Calculated properties

With GGA-PBEsol, we obtain for L12 Fe₃Pt [Pm3̄m, No. 221] a net moment per formula unit of 8.21 μB. Calculations on Co₂Cu₂Al₃ [I4mm, No. 107] with r2SCAN+rVV10 (remark: another spin order may be lower) yield a net moment per formula unit of 1.29 μB. With r²SCAN, we obtain for Zr₄TiN₅ [I4/m, No. 87] a net moment per formula unit of 0.00 μB. With r2SCAN+U, we obtain for ZnIn2CrF6 [I4/mmm] a net moment per formula unit of 4.0 μB.